Simulation summary

La4YN5 (I4), electrons by r2SCAN + SOC (remark: The undoped crystal's own electrons and holes change the coefficient by 10 μV/K or more up to 10¹⁸ per cm³ at 600 K and up to 10¹⁹ at 900 K, and the second set's often at heavier doping and lower temperature too. Those values hang on the gap, and on giving electrons and holes the same relaxation time. r2SCAN usually makes a gap too narrow. HSE06 gives these bands a gap of 0.92 eV) → 900 K Seebeck coefficient when doped to 1e+18 carriers per cubic centimeter -155 μV/K, 900 K Seebeck coefficient when doped to 1e+19 carriers per cubic centimeter -230 μV/K, 900 K Seebeck coefficient when doped to 1e+20 carriers per cubic centimeter -146 μV/K
Ag₄CdSi₂S₇ (Cc, No. 9), electrons in the conduction band by r2SCAN + SOC → 900 K Seebeck coefficient when doped to 1e+18 carriers per cubic centimeter -457 μV/K, 900 K Seebeck coefficient when doped to 1e+19 carriers per cubic centimeter -264 μV/K, 900 K Seebeck coefficient when doped to 1e+20 carriers per cubic centimeter -102 μV/K
Mg₆ZrS₈ (Fm3̄m, No. 225), p-type conduction by HSE06 + SOC → 900 K Seebeck coefficient when doped to 1e+18 carriers per cubic centimeter 770 μV/K, 900 K Seebeck coefficient when doped to 1e+19 carriers per cubic centimeter 572 μV/K, 900 K Seebeck coefficient when doped to 1e+20 carriers per cubic centimeter 375 μV/K, 900 K Seebeck coefficient when doped to 1e+21 carriers per cubic centimeter 184 μV/K
K2NaInAs2 (Ibam), holes by r2SCAN + SOC (remark: The undoped crystal's own electrons and holes change the coefficient by 10 μV/K or more up to 10¹⁸ per cm³ at 900 K, and the second set's often at heavier doping and lower temperature too. Those values hang on the gap, and on giving electrons and holes the same relaxation time. r2SCAN usually makes a gap too narrow. HSE06 gives these bands a gap of 1.37 eV) → 900 K Seebeck coefficient when doped to 1e+18 carriers per cubic centimeter 682 μV/K, 900 K Seebeck coefficient when doped to 1e+19 carriers per cubic centimeter 516 μV/K, 900 K Seebeck coefficient when doped to 1e+20 carriers per cubic centimeter 320 μV/K, 900 K Seebeck coefficient when doped to 1e+21 carriers per cubic centimeter 145 μV/K